Calculated properties

DyP<sub>5</sub> in P2<sub>1</sub>/m, #11 by r2SCAN shifted to the HSE06 gap → refractive index at 589 nm (along c) 3.48, refractive index at 589 nm (along b) 3.79, refractive index at 589 nm (perpendicular to the bc plane) 3.91
Hf4TiC5 in I4/m by r²SCAN → plasma frequency 3.55 eV, rms Fermi velocity 6.96 ×10⁵ m/s, resistivity times mean free path 28.4 ×10⁻¹⁶ Ω m², lowest plasma frequency 3.52 eV, highest plasma frequency 3.61 eV, resistivity times mean free path along best axis 27.6 ×10⁻¹⁶ Ω m²
K<sub>2</sub>SnHfTeSe<sub>3</sub> in Pm, #6 by mBEEF → formation energy -1.09 eV per atom
MgAl<sub>2</sub>TiO<sub>6</sub> in R3, #146, -2.4% [0001] uniaxial strain by rigid-ion Morse (force field) → volume 9.3 Å³ per atom